With r2SCAN+rVV10 shifted to the HSE06 gap, we obtain for ThPbTl2Se4 (P2/m) a computed E_onset − E_g of 0.49 eV, an E_onset (direct absorption, α = 10/μm) of 2.78 eV, an absorption coefficient at 589 nm from direct transitions of 1.5 per μm and an ideal solar cell efficiency for a 0.5 μm thick absorber with direct absorption only of 17.0 %.
With r2SCAN+rVV10 shifted to the HSE06 gap, we obtain for AlCuTe2 (Pm) a computed E_onset − E_g of 0.76 eV, an E_onset (direct absorption, α = 10/μm) of 3.24 eV, an absorption coefficient at 589 nm from direct transitions of 0.61 per μm and an ideal solar cell efficiency for a 0.5 μm thick absorber with direct absorption only of 14.8 %.